Computed values

Ca11Ga7 (space group Fm-3m) | r2SCAN meta-GGA | rigidity modulus: 23.4 GPa | tensile modulus: 57.7 GPa | lateral contraction ratio ν: 0.23 | crystallographic density D_x: 3.00 g cm⁻³ | inverse volume compressibility: 35.8 GPa | universal anisotropy index (5G_V/G_R + K_V/K_R − 6): 0.05
Sr2Au6Si3 (space group P-62m, No. 189) | r2SCAN meta-GGA | rigidity modulus: 26.8 GPa | tensile modulus: 72.6 GPa | lateral contraction ratio ν: 0.35 | crystallographic density D_x: 10.5 g cm⁻³ | inverse volume compressibility: 82.4 GPa | universal anisotropy index (5G_V/G_R + K_V/K_R − 6): 0.90
Ta4W3Pd (space group Pmmm, No. 47) | r2SCAN meta-GGA | rigidity modulus: 90.0 GPa | tensile modulus: 241 GPa | lateral contraction ratio ν: 0.34 | crystallographic density D_x: 17.1 g cm⁻³ | inverse volume compressibility: 248 GPa | universal anisotropy index (5G_V/G_R + K_V/K_R − 6): 0.07
BaMoAsO6 (space group P312) | r2SCAN+U | rigidity modulus: 41.6 GPa | tensile modulus: 110 GPa | lateral contraction ratio ν: 0.32 | crystallographic density D_x: 5.13 g cm⁻³ | inverse volume compressibility: 91.2 GPa | universal anisotropy index (5G_V/G_R + K_V/K_R − 6): 2.0
YScZnIn (space group F-43m, No. 216) | r2SCAN meta-GGA | rigidity modulus: 37.1 GPa | tensile modulus: 94.7 GPa | lateral contraction ratio ν: 0.27 | crystallographic density D_x: 5.77 g cm⁻³ | inverse volume compressibility: 70.2 GPa | universal anisotropy index (5G_V/G_R + K_V/K_R − 6): 2.0
IrSi3P2 (space group P1, No. 1) | r2SCAN meta-GGA | rigidity modulus: 95.8 GPa | tensile modulus: 235 GPa | lateral contraction ratio ν: 0.22 | crystallographic density D_x: 5.61 g cm⁻³ | inverse volume compressibility: 140 GPa | universal anisotropy index (5G_V/G_R + K_V/K_R − 6): 0.72
Co2Ru2Ir5 (space group P-1) | r2SCAN meta-GGA | rigidity modulus: 189 GPa | tensile modulus: 472 GPa | lateral contraction ratio ν: 0.25 | crystallographic density D_x: 17.7 g cm⁻³ | inverse volume compressibility: 314 GPa | universal anisotropy index (5G_V/G_R + K_V/K_R − 6): 0.35
ZrTi2O6 (space group Cm, No. 8) | r2SCAN meta-GGA | rigidity modulus: 66.0 GPa | tensile modulus: 176 GPa | lateral contraction ratio ν: 0.33 | crystallographic density D_x: 4.52 g cm⁻³ | inverse volume compressibility: 175 GPa | universal anisotropy index (5G_V/G_R + K_V/K_R − 6): 0.87; vs experimental value: ZrTi2O6 (srilankite, Pbcn): density = 4.77 g/cm³
LaSeS (space group P21/c) | r2SCAN meta-GGA | rigidity modulus: 40.0 GPa | tensile modulus: 101 GPa | lateral contraction ratio ν: 0.26 | crystallographic density D_x: 5.62 g cm⁻³ | inverse volume compressibility: 69.8 GPa | universal anisotropy index (5G_V/G_R + K_V/K_R − 6): 0.20
C4H7O4N7 (space group P-1, No. 2) | r2SCAN+rVV10 | rigidity modulus: 7 GPa | tensile modulus: 19 GPa
CaNi3Al2 (space group P6/mmm, No. 191) | r2SCAN meta-GGA | rigidity modulus: 72 GPa | tensile modulus: 178 GPa
Mn3CuAl2Ge2 (space group P-4m2, No. 115) | r2SCAN meta-GGA | rigidity modulus: 68 GPa | tensile modulus: 167 GPa
β-KSiH3 (space group Pnma, No. 62) | r2SCAN meta-GGA | rigidity modulus: 9.6 GPa | tensile modulus: 23.3 GPa | lateral contraction ratio ν: 0.21 | crystallographic density D_x: 1.46 g cm⁻³ | inverse volume compressibility: 13.4 GPa | universal anisotropy index (5G_V/G_R + K_V/K_R − 6): 0.27
SrTa2Nb2O6 (space group P4/mmm) | r2SCAN meta-GGA | rigidity modulus: 125 GPa | tensile modulus: 315 GPa | lateral contraction ratio ν: 0.26 | crystallographic density D_x: 8.68 g cm⁻³ | inverse volume compressibility: 215 GPa | universal anisotropy index (5G_V/G_R + K_V/K_R − 6): 0.46
Ta2NiPt9 (space group P4/mmm, No. 123) | r2SCAN meta-GGA | rigidity modulus: 103 GPa | tensile modulus: 274 GPa | lateral contraction ratio ν: 0.32 | crystallographic density D_x: 19.7 g cm⁻³ | inverse volume compressibility: 258 GPa | universal anisotropy index (5G_V/G_R + K_V/K_R − 6): 0.47
spinel CdAl2O4 | r2SCAN meta-GGA | rigidity modulus: 72 GPa | tensile modulus: 192 GPa
La4Ni3Pb4 (space group R3) | r2SCAN meta-GGA | rigidity modulus: 17.8 GPa | tensile modulus: 47.9 GPa | lateral contraction ratio ν: 0.35 | crystallographic density D_x: 8.89 g cm⁻³ | inverse volume compressibility: 53.0 GPa | universal anisotropy index (5G_V/G_R + K_V/K_R − 6): 0.68
C20H24Cd2Cl4N2O4 (space group P-1, No. 2) | r2SCAN+rVV10 | rigidity modulus: 5.6 GPa | tensile modulus: 14.5 GPa | lateral contraction ratio ν: 0.30 | crystallographic density D_x: 1.99 g cm⁻³ | inverse volume compressibility: 10.9 GPa | universal anisotropy index (5G_V/G_R + K_V/K_R − 6): 4.3
face-centered cubic Pb | r2SCAN meta-GGA | rigidity modulus: 10.8 GPa | tensile modulus: 29.9 GPa | lateral contraction ratio ν: 0.39 | crystallographic density D_x: 11 g cm⁻³ | inverse volume compressibility: 44.3 GPa | universal anisotropy index (5G_V/G_R + K_V/K_R − 6): 1.8; vs experimental value: shear modulus = 5.59 GPa (cast), Young's modulus = 16 GPa (thin rod), Poisson's ratio = 0.44 (fcc), density = 11.34 g/cm³ (at STP), bulk modulus = 42 GPa (adiabatic)
Nb4FeGa (space group P4/mcc, No. 124) | r2SCAN meta-GGA | rigidity modulus: 94.0 GPa | tensile modulus: 239 GPa | lateral contraction ratio ν: 0.27 | crystallographic density D_x: 8.29 g cm⁻³ | inverse volume compressibility: 174 GPa | universal anisotropy index (5G_V/G_R + K_V/K_R − 6): 0.05
SbOF3 (space group P-1, No. 2) | r2SCAN+rVV10 | rigidity modulus: 11.8 GPa | tensile modulus: 30.6 GPa | lateral contraction ratio ν: 0.30 | crystallographic density D_x: 4.23 g cm⁻³ | inverse volume compressibility: 17.3 GPa | universal anisotropy index (5G_V/G_R + K_V/K_R − 6): 3.6
Mn2PtO6 (space group P321, No. 150) | r2SCAN+U | rigidity modulus: 123 GPa | tensile modulus: 312 GPa | lateral contraction ratio ν: 0.27 | crystallographic density D_x: 7.66 g cm⁻³ | inverse volume compressibility: 222 GPa | universal anisotropy index (5G_V/G_R + K_V/K_R − 6): 0.47
YAu3F12 (space group R-3c, No. 167) | r2SCAN meta-GGA | rigidity modulus: 16.6 GPa | tensile modulus: 44.9 GPa | lateral contraction ratio ν: 0.35 | crystallographic density D_x: 6.19 g cm⁻³ | inverse volume compressibility: 46.6 GPa | universal anisotropy index (5G_V/G_R + K_V/K_R − 6): 1.6
Cs2RhAgH6 (space group P-3m1, No. 164) | r2SCAN meta-GGA | rigidity modulus: 9.1 GPa | tensile modulus: 24.0 GPa | lateral contraction ratio ν: 0.31 | crystallographic density D_x: 4.44 g cm⁻³ | inverse volume compressibility: 18.8 GPa | universal anisotropy index (5G_V/G_R + K_V/K_R − 6): 9.1